Computed values

formula & symmetry & functional & result \\
\hline
K3BiP2S8 & P212121 & r2SCAN+rVV10 & shear modulus 9.6 GPa; Young modulus 24.7 GPa; lateral contraction ratio ν 0.29; ρ 2.97 g/cm³; bulk modulus B 19.5 GPa; universal elastic anisotropy (A_U) 0.68 \\
orthorhombic TaVSi & Pnma, orthorhombic & r2SCAN meta-GGA & shear modulus 131 GPa; Young modulus 328 GPa; lateral contraction ratio ν 0.25; ρ 9.94 g/cm³; bulk modulus B 221 GPa; universal elastic anisotropy (A_U) 0.63 \\
YPt7Sb2 & I4/mmm & r2SCAN meta-GGA & shear modulus 59.5 GPa; Young modulus 160 GPa; lateral contraction ratio ν 0.35; ρ 15.2 g/cm³; bulk modulus B 175 GPa; universal elastic anisotropy (A_U) 0.65 \\
tetragonal La3Rh2B2N3 & I4/mmm, tetragonal & r2SCAN meta-GGA & shear modulus 71.6 GPa; Young modulus 187 GPa; lateral contraction ratio ν 0.31; ρ 7.61 g/cm³; bulk modulus B 162 GPa; universal elastic anisotropy (A_U) 0.37 \\
C2H5NaO6P2Zn & P21/c & r2SCAN+rVV10 & shear modulus 21.7 GPa; Young modulus 54.3 GPa; lateral contraction ratio ν 0.25; ρ 2.56 g/cm³; bulk modulus B 35.1 GPa; universal elastic anisotropy (A_U) 0.38 \\
rhombohedral K3(B12H12)Br & R-3m, rhombohedral & r2SCAN meta-GGA & shear modulus 11.1 GPa; Young modulus 27.6 GPa; lateral contraction ratio ν 0.25; ρ 1.77 g/cm³; bulk modulus B 18.2 GPa; universal elastic anisotropy (A_U) 0.59 \\
hexagonal Gd5Sn3 & P63/mcm, hexagonal & r2SCAN meta-GGA & shear modulus 37.8 GPa; Young modulus 93.8 GPa; lateral contraction ratio ν 0.24; ρ 7.98 g/cm³; bulk modulus B 59.2 GPa; universal elastic anisotropy (A_U) 0.06 \\
hexagonal RbSc3Se4 & P63/mmc, hexagonal & r2SCAN meta-GGA & shear modulus 32 GPa; Young modulus 82 GPa \\
tetragonal TaCu2Zn3 & P4/mmm, tetragonal & r2SCAN meta-GGA & shear modulus 65.4 GPa; Young modulus 171 GPa; lateral contraction ratio ν 0.31; ρ 10.3 g/cm³; bulk modulus B 148 GPa; universal elastic anisotropy (A_U) 1.7 \\
orthorhombic ZrTa2C3 & Immm, orthorhombic & r2SCAN meta-GGA & shear modulus 215 GPa; Young modulus 521 GPa; lateral contraction ratio ν 0.21; ρ 11.6 g/cm³; bulk modulus B 302 GPa; universal elastic anisotropy (A_U) 0.15 \\
orthorhombic SrZn2InGa & Imm2, orthorhombic & r2SCAN meta-GGA & shear modulus 36.0 GPa; Young modulus 88.9 GPa; lateral contraction ratio ν 0.23; ρ 6.12 g/cm³; bulk modulus B 55.2 GPa; universal elastic anisotropy (A_U) 0.25 \\
trigonal Sr3NiCu2 & P-3m1, trigonal & r2SCAN meta-GGA & shear modulus 11 GPa; Young modulus 29 GPa \\
rhombohedral Na2UTiO6 & R3, rhombohedral & r2SCAN meta-GGA & shear modulus 28.1 GPa; Young modulus 75.3 GPa; lateral contraction ratio ν 0.34; ρ 5.31 g/cm³; bulk modulus B 66.0 GPa; universal elastic anisotropy (A_U) 2.3 \\
rhombohedral Hf2CuZn16 & R3m, rhombohedral & r2SCAN meta-GGA & shear modulus 67.8 GPa; Young modulus 170 GPa; lateral contraction ratio ν 0.25; ρ 8.89 g/cm³; bulk modulus B 115 GPa; universal elastic anisotropy (A_U) 0.02 \\
La2Pd3ZnSi4 & P-4m2 & r2SCAN meta-GGA & shear modulus 57.8 GPa; Young modulus 150 GPa; lateral contraction ratio ν 0.29; ρ 7.00 g/cm³; bulk modulus B 121 GPa; universal elastic anisotropy (A_U) 0.34 \\
trigonal NiV2Se4 & P-3m1, trigonal & r2SCAN+rVV10 & shear modulus 24.6 GPa; Young modulus 63.1 GPa; lateral contraction ratio ν 0.28; ρ 5.96 g/cm³; bulk modulus B 45.7 GPa; universal elastic anisotropy (A_U) 0.36 \\
tetragonal LiCo2Al & I4/mmm, tetragonal & r2SCAN meta-GGA & shear modulus 70 GPa; Young modulus 175 GPa \\
cubic iron ditelluride (FeTe2) & Pa-3, cubic & r2SCAN meta-GGA & shear modulus 37 GPa; Young modulus 82 GPa \\
triclinic Fe13Si2 & P-1, triclinic & r2SCAN meta-GGA & shear modulus 74.6 GPa; Young modulus 195 GPa; lateral contraction ratio ν 0.31; ρ 7.51 g/cm³; bulk modulus B 170 GPa; universal elastic anisotropy (A_U) 1.5 \\
CaPtGa & Pnma & r2SCAN meta-GGA & shear modulus 25.6 GPa; Young modulus 70.2 GPa; lateral contraction ratio ν 0.37; ρ 8.52 g/cm³; bulk modulus B 91.4 GPa; universal elastic anisotropy (A_U) 0.86 \\
tetragonal EuIrAl4Si2 & P4/mmm, tetragonal & r2SCAN meta-GGA & shear modulus 55.4 GPa; Young modulus 141 GPa; lateral contraction ratio ν 0.27; ρ 5.84 g/cm³; bulk modulus B 103 GPa; universal elastic anisotropy (A_U) 0.12 \\
hexagonal La2AuSi3 & P-6m2, hexagonal & r2SCAN meta-GGA & shear modulus 38 GPa; Young modulus 101 GPa \\
tetragonal LaZn2InAl & I-4m2, tetragonal & r2SCAN meta-GGA & shear modulus 49.8 GPa; Young modulus 122 GPa; lateral contraction ratio ν 0.23; ρ 6.46 g/cm³; bulk modulus B 75.1 GPa; universal elastic anisotropy (A_U) 0.33 \\
BaAu2BiSb & P21/m & r2SCAN+rVV10 & shear modulus 22.4 GPa; Young modulus 60.6 GPa; lateral contraction ratio ν 0.35; ρ 10.5 g/cm³; bulk modulus B 67.7 GPa; universal elastic anisotropy (A_U) 0.59 \\
monoclinic potassium erbium tungstate & - & r2SCAN meta-GGA & shear modulus 44.5 GPa; Young modulus 117 GPa \\
TiPd5Al & P4/mmm & r2SCAN meta-GGA & shear modulus 72.2 GPa; Young modulus 190 GPa; lateral contraction ratio ν 0.31; ρ 9.41 g/cm³; bulk modulus B 169 GPa; universal elastic anisotropy (A_U) 0.39 \\
tetragonal Re2GaGe2Si & P4mm, tetragonal & r2SCAN meta-GGA & shear modulus 133 GPa; Young modulus 328 GPa \\
orthorhombic Co3Ir5 & Cmmm, orthorhombic & r2SCAN meta-GGA & shear modulus 160 GPa; Young modulus 404 GPa; lateral contraction ratio ν 0.26; ρ 17.9 g/cm³; bulk modulus B 281 GPa; universal elastic anisotropy (A_U) 0.51 \\
tetragonal La2Co3CuAs4 & P-4m2, tetragonal & r2SCAN meta-GGA & shear modulus 67.0 GPa; Young modulus 169 GPa; lateral contraction ratio ν 0.26; ρ 7.90 g/cm³; bulk modulus B 115 GPa; universal elastic anisotropy (A_U) 0.18 \\
orthorhombic Li2Ga2GeS6 & Fdd2, orthorhombic & r2SCAN meta-GGA & shear modulus 18.5 GPa; Young modulus 46.9 GPa; lateral contraction ratio ν 0.27; ρ 2.89 g/cm³; bulk modulus B 32.9 GPa; universal elastic anisotropy (A_U) 0.36 \\
K4P21I & Cmcm & r2SCAN+rVV10 & shear modulus 13.0 GPa; Young modulus 32.5 GPa; lateral contraction ratio ν 0.25; ρ 2.29 g/cm³; bulk modulus B 18.4 GPa; universal elastic anisotropy (A_U) 2.6 \\
K2CdO2 & Pbcn & r2SCAN+rVV10 & shear modulus 18 GPa; Young modulus 49 GPa \\